Computed values

When CuRhO₃ (copper rhodium oxide) (P-1, triclinic) is calculated with r2SCAN+U+rVV10, the unit cell volume (Z = 2) is 104.0 Å³.
We ran DFT (PBEsol) on Cl₃Cs₂I₃Rh (R3m, rhombohedral) and found that its volume of the unit cell (hexagonal axes) is 923.2 Å³ and its number of atoms in the cell is 27.
When intermetallic LiMg₂Ag₂ (Cmcm, orthorhombic) is calculated with r2SCAN meta-GGA, the unit cell volume is 356.4 Å³ and the number of formula units Z is 4.
We ran Tersoff (force field) on Ge₃Si (R3m, rhombohedral) and found that its unit cell volume (hexagonal axes) is 526.5 Å³ and its number of formula units Z is 6.
When ScFeSb (scandium iron antimonide) (P6₃mc, hexagonal) is calculated with SevenNet-0 (machine-learned potential) (remark: doubtful: it relaxed to a cell whose proportions differ from the given one's by over 8%), the conventional cell volume (Z = 2) is 111.2 Å³.
We ran PET-OMat-S (machine-learned potential) on CdS₃Sn₃Te (R3m, rhombohedral) and found that its conventional cell volume (hexagonal axes, Z = 3) is 797.7 Å³.
When Li₂Si (lithium silicide) (R-3m, rhombohedral) is calculated with r2SCAN meta-GGA, the conventional cell volume (hexagonal axes) is 302.3 Å³ and the number of atoms in the cell is 18.
When CsCl-type AgGd is calculated with r2SCAN meta-GGA, the cell volume V is 48.57 Å³ and the number of formula units Z is 1.
When intermetallic Sr₄GaSn₃ (Amm2, orthorhombic) is calculated with r2SCAN meta-GGA, the conventional cell volume is 543.2 Å³, the number of formula units Z is 2 and the volume per atom is 33.95 Å³.
We ran r2SCAN+rVV10 on Ba₃Ge₂H₂O₆ (R-3m, rhombohedral) and found that its unit-cell volume (hexagonal axes) is 621.7 Å³, its number of formula units Z is 3 and its volume per atom is 15.94 Å³.
We ran r2SCAN meta-GGA on AgAsTe₂Tl₂ (I-4m2, tetragonal) and found that its volume of the conventional unit cell is 405.0 Å³ and its number of atoms in the cell is 12.
When K₂CuF₄ (potassium copper fluoride) (P2₁/c, monoclinic) is calculated with r2SCAN meta-GGA, the volume of the unit cell (14 atoms) is 225.1 Å³.
When intermetallic Zr₂FePt₃ (R-3m, rhombohedral) is calculated with optB88-vdW (remark: doubtful), the unit cell volume (hexagonal axes) is 301.0 Å³ and the number of atoms in the cell is 18.
We ran r2SCAN meta-GGA on YNb₃O₆ (yttrium niobium oxide) (P6₃/mcm, hexagonal) and found that its unit cell volume is 255.2 Å³ and its number of formula units Z is 2.
When HfPtS₂Se₂ (P3m1, trigonal) is calculated with r2SCAN+D3(BJ), the conventional cell volume (Z = 1) is 131.3 Å³.
When Ca₂Cu₃ZnSi₄ (calcium copper zinc silicide) (P-4m2, tetragonal) is calculated with DFT (PBEsol), the unit cell volume (Z = 1) is 160.6 Å³.